Computed values

Calculations on C30H24CoN4O8 (P-1) with r²SCAN+rVV10 shifted to the HSE06 gap yield a n (λ = 589 nm, E at 52° to a) of 1.54, a n at 589 nm along the indicatrix axis 50° from the crystallographic c axis of 1.87 and a refractive index for 589 nm light polarised at an angle of 48° to the b-axis of 2.08.
With r²SCAN+rVV10 shifted to the HSE06 gap, we obtain for C13H10F3NO2 (P-1, triclinic) a n (λ = 589 nm, E at 44° to a) of 1.55, a refractive index for 589 nm light polarised at an angle of 50° to the b-axis of 1.87 and a refractive index for 589 nm light polarised at an angle of 44° to the b-axis of 2.97.
With r²SCAN shifted to the HSE06 gap, we obtain for Rb2W2O7 (Pbam) an a-axis refractive index at 589 nm of 2.16, an index of refraction along b at a wavelength of 589 nm of 2.01 and an index of refraction along c at a wavelength of 589 nm of 2.17.
Calculations on Ho(TeO3)Cl (Pnma) with r²SCAN shifted to the HSE06 gap yield an a-axis refractive index at 589 nm of 1.84, an index of refraction along b at a wavelength of 589 nm of 1.89 and an index of refraction along c at a wavelength of 589 nm of 1.93.
With r²SCAN+rVV10 shifted to the HSE06 gap, we obtain for C12H13IN2O4 (P21, monoclinic) a n (λ = 589 nm, E at 40° to a) of 1.58, an index of refraction along b at a wavelength of 589 nm of 1.89 and a n at 589 nm along the indicatrix axis 44° from the crystallographic c axis of 2.08.
With r²SCAN+U shifted to the HSE06 gap, we obtain for KFeCr2O7(O2) (P21/m) a n (λ = 589 nm, E at 22° to a) of 2.24, an index of refraction along b at a wavelength of 589 nm of 2.36 and a n at 589 nm along the indicatrix axis 19° from the crystallographic c axis of 3.10.
With r²SCAN+rVV10 shifted to the HSE06 gap, we obtain for FrKI2 (R-3m, rhombohedral) a real part of the refractive index at 589 nm with the electric field perpendicular to c of 1.77 and an index of refraction along c at a wavelength of 589 nm of 1.78.
Calculations on NaCSO3Cl3·H2O (P21/c, monoclinic) with r²SCAN+rVV10 shifted to the HSE06 gap yield an a-axis refractive index at 589 nm of 1.59, an index of refraction along b at a wavelength of 589 nm of 1.69 and a n(589 nm, E ⊥ ab) of 1.69.